First-principles data

We ran TM on GeNi₅Sn in P4/mmm and found that its unit cell volume (Z = 1) is 89.91 Å³ and its volume per atom is 12.84 Å³.

We ran r2SCAN on BHNi₂ in I4/mcm and found that its unit cell volume is 112.3 Å³ and its number of formula units Z is 4.

We ran PBE on WC-type MoN and found that its unit cell volume is 20.42 Å³, its number of formula units Z is 1 and its volume per atom is 10.21 Å³.

When Bi₂Cs₂PbSr in P-4m2 is calculated with PBEsol+D3, the unit cell volume is 268.0 Å³ and the number of formula units Z is 1.

When As₂BeSi in Pna2₁ is calculated with r2SCAN, the unit cell volume is 303.0 Å³, the number of formula units Z is 4 and the volume per atom is 18.94 Å³.

We ran PET-OMAD-S (machine-learned potential) on Ti2C in Fd-3m and found that its unit cell volume is 625.0 Å³, its number of formula units Z is 16 and its volume per atom is 13.02 Å³.

When HgGaTeI in P3m1 is calculated with r²SCAN+D3(BJ), the unit cell volume (4 atoms) is 133.2 Å³.

We ran PBEsol on Nb5Ta4Co in P4/mmm and found that its unit cell volume (Z = 1) is 168.1 Å³ and its volume per atom is 16.81 Å³.

When Tl2Ga2AlSb5 in R3m is calculated with r²SCAN+SOC, the unit cell volume (hexagonal axes) is 963.0 Å³ and the number of formula units Z is 3.

When L12 GaPt₃ is calculated with sX-LDA, the unit cell volume (Z = 1) is 57.79 Å³.

We ran r²SCAN+rVV10 on Ag₂SnTe₂ in C2/c and found that its unit cell volume is 570.6 Å³ and its number of atoms in the cell is 20.

We ran mBEEF on BaCdO₆SrTe in Cm and found that its unit cell volume (20 atoms) is 290.5 Å³.

When CdIn₈Pd in C222 is calculated with PBEsol, the unit cell volume is 490.5 Å³ and the number of atoms in the cell is 20.

We ran r2SCAN on O₅Sc₂Si in Pnnm and found that its unit cell volume (Z = 4) is 434.9 Å³.

When LiTi16Ta5C14O9 in P31m is calculated with r2SCAN, the unit cell volume is 494.6 Å³ and the number of formula units Z is 1.

When LiMg₂Mn₃O₈ in R3m is calculated with PET-OMat-S (machine-learned potential), the unit cell volume (hexagonal axes) is 443.4 Å³ and the number of atoms in the cell is 42.

When Cd₂Se₇Zn₅ in R3m is calculated with Stillinger-Weber (force field), the unit cell volume (hexagonal axes, Z = 3) is 1011 Å³ and the volume per atom is 24.08 Å³.

We ran PBEsol on B2 TiZn and found that its unit cell volume (Z = 1) is 29.84 Å³.

When Cu₃Ga₂La in Cmmm is calculated with r2SCAN, the unit cell volume is 199.7 Å³ and the number of formula units Z is 2.

When Al₂As₂GaSb in P3m1 is calculated with LDA, the unit cell volume (Z = 1) is 146.5 Å³.

When CsIO₃ in R3m is calculated with r2SCAN, the unit cell volume (hexagonal axes) is 309.3 Å³ and the number of atoms in the cell is 15.

We ran r²SCAN+rVV10 on AsBi₂GaTe₆ in P3m1 and found that its unit cell volume (Z = 1) is 326.1 Å³ and its volume per atom is 32.61 Å³.

When IrSbTb in F-43m is calculated with r2SCAN, the unit cell volume (Z = 4) is 280.7 Å³ and the volume per atom is 23.39 Å³.

When face-centered cubic Co is calculated with MEAM (force field), the unit cell volume is 44.23 Å³ and the number of atoms in the cell is 4.